| Formula | Symmetry | Method | Result |
|---|---|---|---|
| ScTi2Fe9 | R-3m, no. 166 | DFT-r2SCAN | DOS(EF) 0.40 per eV per atom |
| TbFe6Sn6 | Cmcm, no. 63 | DFT-r2SCAN | occupation n_5p per Sn atom 2.9; centroid of the occupied Sn 5p PDOS (EF = 0) -3.82 eV |